First-principles data

Crystal	Space group	Theory	Highest LO frequency of the IR-active modes [cm-1]
PbSbF7	P-1	r2SCAN and r2SCAN+rVV10	696
CaY₂Te₄	P2/m	r2SCAN and r2SCAN+rVV10	220
FeScO₃	P6₃/mmc	r2SCAN+U and HSE06	721
NaCeSe2	R-3m	r2SCAN+rVV10 and HSE06	220
AlNbO4	P2/c	r2SCAN	875
SrTa2O6	Pnma	r2SCAN	900
CsTi(C₂O₄)₂·5H₂O	P2₁/m	r2SCAN+U+rVV10 and HSE06	3642
SbAsP₂	Cm	r2SCAN and r2SCAN+rVV10	437